Simulation summary

Task: estimate the r²SCAN result for the (11-20) surface plane of Mg2CdHgSe4 (space group P3m1) (film thickness 10.7 Å).
Answer: surface ionisation energy 5.9 eV

Task: estimate the r²SCAN result for HfTi2Zn (space group P4/mmm).
Answer: Ti quadrupolar coupling constant C_Q (absolute value) 7.50 MHz, highest zero-field quadrupole resonance frequency of the Ti nuclei 1.49 MHz, main component V_zz of the EFG tensor at Zn 0.39 ×10²¹ V/m², asymmetry parameter η of the Zn EFG tensor 0.00, Zn quadrupolar coupling constant C_Q (absolute value) 1.14 MHz and highest zero-field quadrupole resonance frequency of the Zn nuclei 0.342 MHz

Q: What does HSE06 give for Hg5CdS6 (space group Cm)?
A: The mean atomic volume is 26 Å³ per atom.

Task: estimate the r²SCAN result for K3Pa2NpN6 (space group C2/m).
Answer: electron m* (∥ b) 6.5 m0 and electron m* at 2° relative to the a axis 16 m0

Task: estimate the PBEsol+DMFT result for Cr2Ir2Co2GaSi (space group P-4m2).
Answer: maximum long-time d-shell magnetic moment in the paramagnetic phase 3.096 μ_B and max. instantaneous d moment 3.409 μ_B

Task: estimate the r²SCAN result for KLuSiS4 (space group P2_1).
Answer: main component V_zz of the EFG tensor at K 0.88 ×10²¹ V/m², asymmetry parameter η of the K EFG tensor 0.53, K quadrupolar coupling constant C_Q (absolute value) 1.29 MHz, highest zero-field quadrupole resonance frequency of the K nuclei 0.673 MHz, main component V_zz of the EFG tensor at Lu 9.32 ×10²¹ V/m² and asymmetry parameter η of the Lu EFG tensor 0.72

Q: What does r²SCAN give for Sc3SnC (space group Pm-3m)?
A: The unscreened Drude plasma frequency ħω_p is 2.99 eV, the lowest volume plasmon energy E_p is 0.65 eV, the interband transition threshold is 0.90 eV, the width of the transparency window above the plasmon is 0.25 eV, the solar absorptance of an opaque sample is 55 % and the T_vis of a 10 nm film is 27 %.

Task: estimate the r²SCAN result for melilite-type Y2Be2GeO7.
Answer: m_n* parallel to the (001) plane 0.51 m0 and electron effective mass m_e* along the c direction 0.68 m0